DFT results

We ran DFT-r2SCAN on the (210) surface of Sb3O4Cl (P2/c) (ending in SbOCl over Sb) and found that its occupied surface-state energy referenced to the valence band top is 0.23 eV and its tensile surface stress τ averaged over in-plane directions is -0.2 N/m.
We ran r²SCAN+rVV10 on the (001) surface of Sc2TeS2 (Immm) (ending in half a plane of Te over Sc) and found that its occupied surface-state energy referenced to the valence band top is 0.11 eV and its tensile surface stress τ averaged over in-plane directions is -0.4 N/m.